At the r2SCAN+rVV10 level, Mg2In2Bi in P-1 shows a real part of the dielectric constant at a wavelength of 633 nm of -25 and an imaginary part of the relative permittivity at 633 nm of 29.